Simulation summary

Crystal	Symmetry	Method	Remark	Result
Ge2S3Se	P3m1	SevenNet-l3i5+D3(BJ) (machine-learned potential)	-	conventional cell volume (6 atoms) 119.6 Å³
TlTaF$_{6}$	No. 166	PET-MAD-S 1.6 (machine-learned potential)	-	conventional cell volume (hexagonal axes) 402.9 Å³; number of formula units Z 3
Mg2Si	P-62m	PET-MAD-S 1.6 (machine-learned potential)	-	conventional cell volume 174.4 Å³; number of atoms in the cell 9
ordered Cd$_{0.5}$Zn$_{0.5}$Te	No. 160	PBEsol+D3(BJ)	-	conventional cell volume (hexagonal axes) 359.0 Å³; number of atoms in the cell 12
Ti$_{4}$Fe$_{4}$Si$_{7}$	No. 139	r²SCAN	-	conventional cell volume 775.2 Å³; number of atoms in the cell 60
ZnCd$_{3}$SeTe$_{3}$	No. 25	MS-PBEl	-	conventional cell volume 256.8 Å³; number of formula units Z 1; volume per atom 32.11 Å³
rock-salt scandium(III) nitride	No. 225	r²SCAN	-	conventional cell volume 91.62 Å³; number of formula units Z 4
PbSiP$_{2}$	No. 122	MS1	-	conventional cell volume (Z = 4) 363.7 Å³; volume per atom 22.73 Å³
WTe$_{2}$ (tungsten(IV) telluride)	No. 160	r²SCAN+rVV10	-	conventional cell volume (hexagonal axes) 234.4 Å³; number of atoms in the cell 9
WMo2S5Se	P3m1	rVV10	-	conventional cell volume 170.4 Å³; number of formula units Z 1
α-sodium ferrite	No. 166	PET-OMat-S (machine-learned potential)	not the ground state	conventional cell volume (hexagonal axes, 12 atoms) 131.7 Å³
NSCl	No. 71	r²SCAN+rVV10	-	conventional cell volume 285.7 Å³; number of atoms in the cell 12; volume per atom 23.81 Å³
MgZn$_{2}$SeTe$_{2}$	No. 8	MACE-MPA-0 (machine-learned potential)	-	conventional cell volume 699.9 Å³; number of atoms in the cell 24; volume per atom 29.16 Å³
SrCaCdP2	Cmc21	r²SCAN+rVV10	-	conventional cell volume 492.8 Å³; number of atoms in the cell 20; volume per atom 24.64 Å³
Mn2N	P42/mnm	r²SCAN	-	conventional cell volume 68.28 Å³; number of formula units Z 2
Sc$_{8}$Au$_{6}$CdIn	No. 12	r²SCAN	-	conventional cell volume 641.8 Å³; number of formula units Z 2
Mg$_{7}$In	No. 225	HSE	-	conventional cell volume (Z = 4) 729.4 Å³
WSnO4	Pnna	r²SCAN	-	conventional cell volume (Z = 4) 331.1 Å³; volume per atom 13.80 Å³
Cd$_{4}$Cu$_{3}$	No. 139	PET-MAD-S 1.6 (machine-learned potential)	-	conventional cell volume (14 atoms) 231.3 Å³
SnHgZn2S4	I-42m	GGA-PBEsol	-	conventional cell volume 378.1 Å³; number of formula units Z 2; volume per atom 23.63 Å³
LaY$_{2}$Mg$_{3}$RhIr$_{2}$	No. 38	r²SCAN	-	conventional cell volume (Z = 2) 380.3 Å³; volume per atom 21.13 Å³
Mn$_{3}$Fe$_{3}$Sn$_{2}$	No. 187	GGA-PBEsol	-	conventional cell volume 105.5 Å³; number of formula units Z 1
Zr2TiRuN4	P21/m	PET-OMAD-S (machine-learned potential)	-	conventional cell volume 168.0 Å³; number of atoms in the cell 16
HgZn$_{4}$Ga$_{16}$Ge$_{3}$As$_{24}$	No. 3	r²SCAN	-	conventional cell volume 1097 Å³; number of atoms in the cell 48
V$_{2}$IrRh$_{5}$	No. 38	MS-B86bl	-	conventional cell volume (16 atoms) 214.9 Å³
ZrTiSe$_{4}$	No. 11	GGA-PBEsol	-	conventional cell volume 254.4 Å³; number of formula units Z 2
Cs$_{2}$Al$_{2}$P$_{2}$S	No. 12	HSE	-	conventional cell volume 392.9 Å³; number of atoms in the cell 14
LiSc$_{2}$TaO$_{6}$	No. 146	HSE	-	conventional cell volume (hexagonal axes) 347.2 Å³; number of formula units Z 3; volume per atom 11.57 Å³
Ta2GeSi3	Amm2	PET-OMat-S (machine-learned potential)	-	conventional cell volume 182.1 Å³; number of atoms in the cell 12; volume per atom 15.18 Å³
ordered Al$_{0.5}$Ga$_{0.5}$P$_{0.25}$As$_{0.5}$Sb$_{0.25}$	No. 1	GFN1-xTB (tight binding)	-	conventional cell volume (8 atoms) 187.8 Å³
β-copper monobromide	No. 186	GFN1-xTB (tight binding)	-	conventional cell volume (4 atoms) 98.13 Å³
zinc-blende gallium monophosphide	-	GGA-PBEsol	-	conventional cell volume 165.0 Å³; number of formula units Z 4; volume per atom 20.62 Å³